| Formula | Symmetry | Method | Remark | Result |
|---|---|---|---|---|
| LuPt2Th | P-1, triclinic | DFT (r2SCAN) | - | magnetic moment 0.00 μB per formula unit |
| B3Cd4GdO10 | Cm, monoclinic | HSEsol | in its own antiferromagnetic order | total spin moment per formula unit 0.00 μB |
| Ta2AlC MAX phase | P63/mmc | DFT (r2SCAN) | - | net magnetisation 0.00 μB per formula unit |
| Al6Cu7GaO14 | R-3, rhombohedral | HSEsol | - | total spin moment per formula unit 0.00 μB |
| P2SeTi3 | P63/mmc, hexagonal | DFT (r2SCAN) | the magnetic order is undecided | net magnetisation per formula unit 1.07 μB |
| Ta3Ti | Fm-3m, cubic | DFT (r2SCAN) | - | total magnetic moment per formula unit 1.2 μB |
| K2AgAuS2 | C2/c | DFT (PBEsol) | - | total spin moment 0.00 μB/formula unit |
| Co3InN | Pm-3m, cubic | DFT (r2SCAN) | - | magnetic moment per formula unit 3.29 μB |
| Mn3NbSiZr | P-3m1, trigonal | DFT (r2SCAN) | - | magnetic moment 1.79 μB per formula unit |
| Bi8Mg8Ni7Zn | F-43m, cubic | r2SCAN+rVV10 | - | magnetic moment 0.00 μB/formula unit |
| Al3MnNbSc | P63mc, hexagonal | DFT (r2SCAN) | - | total spin moment 0.00 μB per formula unit |
| BiCu16N32P15 | I-4, tetragonal | r2SCANh | - | total spin moment 0.00 μB per formula unit |
| CdI2-type H2O2Zn | - | r2SCAN+rVV10 | - | net moment per formula unit 0.00 μB |
| AuGaHgP2 | I212121, orthorhombic | DFT (r2SCAN) | - | net magnetic moment 0.00 μB/formula unit |
| NaTaTe2 | P21/m, monoclinic | r2SCAN+rVV10 | - | magnetic moment per formula unit 0.00 μB |
| BaGd2O5Zn | Pnma, orthorhombic | B3LYP | in its own antiferromagnetic order | magnetic moment 0.00 μB per formula unit |
| Cu2ZnO4 | Pbcm | DFT (r2SCAN) | - | net magnetisation per formula unit 0.00 μB |
| Ag2NiO4Pb | P2/m, monoclinic | DFT-LDA | not the ground state | total spin moment 1.92 μB/formula unit |
| GeO2 | P-31m, trigonal | DFT (r2SCAN) | - | total magnetic moment 0.00 μB per formula unit |
| C6Eu3FeMn | P63/m, hexagonal | PBE+U | another spin order may be lower | total magnetic moment per formula unit 18.05 μB |
| Co3Mn4Pt | P4/mmm, tetragonal | OFR2 | another spin order may be lower | magnetic moment 17.03 μB/formula unit |
| NbPt9Zr2 | P4/mmm, tetragonal | DFT (r2SCAN) | - | magnetic moment 0.35 μB per formula unit |
| EuAc3O4Se2 | P3m1 | DFT (r2SCAN) | the magnetic order is undecided | total spin moment 6.0 μB/formula unit |
| V2Ti4C3N3 | P3m1 | hybrid DFT (HSE06) | another spin order may be lower | total spin moment 2.49 μB per formula unit |
| Ni2Ir | Cmcm | DFT (r2SCAN) | - | total magnetic moment 2.0 μB/formula unit |
| MnSe | P63/mmc | revTPSS | - | net magnetic moment 0.00 μB per formula unit |
| BaPtSr | F-43m, cubic | DFT (r2SCAN) | - | total spin moment per formula unit 0.00 μB |
| FeMnSiV | F-43m, cubic | r2SCANh | - | magnetic moment per formula unit 0.00 μB |
| CoCuV6 | P-6m2, hexagonal | DFT (r2SCAN) | another spin order may be lower | total magnetic moment 4.48 μB/formula unit |
| Co2Ni3Ru3 | Immm, orthorhombic | DFT (r2SCAN) | another spin order may be lower | total magnetic moment 5.64 μB/formula unit |
| Sb2SmZn | C2221, orthorhombic | DFT (r2SCAN) | 4f moments left out | total spin moment 0.00 μB per formula unit |
| CoCu | Cmmm, orthorhombic | DFT (r2SCAN) | another spin order may be lower | net magnetic moment 1.77 μB per formula unit |